GaAl2Sb3 (Cc), H interstitial defect (H(i)) by HSE06 -> transition level above valence band (+1/-1) 0.61 eV, transition level below conduction band (+1/-1) 0.98 eV
3C-SiC (F-43m), C on Si's site next to a vacancy of Si by r2SCAN (remark: C_Si–v_Si can rearrange into a lower defect) -> transition level above valence band (0/-1) 1.10 eV
tritin tetraoxide (P21/c), H interstitial defect (H(i)) by HSE06 -> transition level above valence band (+1/-1) 2.14 eV, transition level below conduction band (+1/-1) 0.37 eV
potassium monouranate (I4/mmm), Nb substitutional on U (Nb(U)) by DD-RSH-CAM -> transition level above valence band (+1/0) 2.70 eV, transition level below conduction band (+1/0) 3.51 eV, transition level above valence band (0/-1) 3.27 eV, transition level below conduction band (0/-1) 2.95 eV
AgZn2InS4 (I-42m), Zn vacancy defect (v(Zn)) by HSE06 (remark: further charges may be stable) -> transition level above valence band (+2/0) 0.34 eV, transition level below conduction band (+2/0) 1.84 eV, transition level above valence band (0/-2) 0.86 eV, transition level below conduction band (0/-2) 1.32 eV
Nb2Ir2GaSb (I-42d), Se substitutional on Sb (Se(Sb)) by HSE06 (remark: further charges may be stable) -> transition level above valence band (+1/0) 0.97 eV, transition level below conduction band (+1/0) 0.00 eV
iridium diphosphide (P21/c), Se substitutional on P (Se(P)), crystallographic site 4e, x/a = 0.34, y/b = 0.62, z/c = 0.13 by HSE06 (remark: further charges may be stable) -> transition level above valence band (+1/0) 1.14 eV, transition level below conduction band (+1/0) 0.03 eV
Cu2B2SeS3 (C2), F substitutional on Se (F(Se)) by r²SCAN with HSE06 band edges -> transition level above valence band (-2/-3) 2.51 eV, transition level below conduction band (-2/-3) 0.06 eV